DFT results

LDA run on InSbNAs (P3m1, trigonal) finished: volume of the conventional unit cell (4 atoms) = 87.26 Å³
PBEsol run on TiPd2Cd (P4/mmm, tetragonal) finished: volume of the conventional unit cell (Z = 1) = 64.37 Å³, volume per atom = 16.09 Å³
r²SCAN run on Ni6CuAl (P4/mmm) finished: volume of the conventional unit cell = 86.80 Å³, number of formula units Z = 1, volume per atom = 10.85 Å³
r²SCAN run on B4 MgSe finished: volume of the conventional unit cell = 104.7 Å³, number of formula units Z = 2
r2SCAN+U+rVV10 run on garnet-type Co3Al2Si3O12 finished: volume of the conventional unit cell = 1491 Å³, number of formula units Z = 8
HSE06 run on RbO4Cl (I-42m) finished: volume of the conventional unit cell (12 atoms) = 238.9 Å³
r²SCAN run on MgAl3SiP5 (P1, triclinic) finished: volume of the conventional unit cell (Z = 6) = 1241 Å³
HSE06 run on YAl3O6 (R-3, rhombohedral) finished: volume of the conventional unit cell (hexagonal axes) = 313.3 Å³, number of formula units Z = 3
PET-MAD-S 1.6 (machine-learned potential) run on Sc2AuGa3 (P3m1, trigonal) finished: volume of the conventional unit cell (6 atoms) = 109.8 Å³
MACE-MPA-0 (machine-learned potential) run on Co2AsI (P-6m2) finished: volume of the conventional unit cell = 73.38 Å³, number of atoms in the cell = 4
PBEsol run on Rh2Zn4GeSi (P-6m2, hexagonal) finished: volume of the conventional unit cell = 116.9 Å³, number of formula units Z = 1, volume per atom = 14.61 Å³
Tersoff (force field) run on GeSi5 (P3m1, trigonal) finished: volume of the conventional unit cell = 245.2 Å³, number of formula units Z = 2